{"compound": "Rb2Fe5O9", "space_group": "P-3m1", "method": "DFT (r2SCAN)", "volume of the conventional unit cell [Å³]": 214.1, "number of atoms in the cell": 16, "volume per atom [Å³]": 13.38}
{"compound": "Na2In2SiS6", "space_group": "Cc", "method": "DFT (r2SCAN)", "unit cell volume (Z = 4) [Å³]": 1111}
{"compound": "K6ZnS4", "space_group": "P63mc", "method": "r2SCAN+rVV10", "volume of the conventional unit cell [Å³]": 620.2, "number of atoms in the cell": 22}
{"compound": "Ba4SeS2Te", "space_group": "Pmmm", "method": "DFT-PBEsol", "unit cell volume [Å³]": 282.0, "number of formula units Z": 1}